{"compound": "triclinic C22H24N2O6S", "space_group": "#1", "method": "r2SCAN+rVV10 shifted to the HSE06 gap", "long-wavelength refractive index": 1.72, "ε∞": 2.96, "refractive index at 589 nm": 1.77, "double refraction at long wavelengths": 0.256, "birefringence at a wavelength of 589 nm": 0.286, "Abbe's number": 19}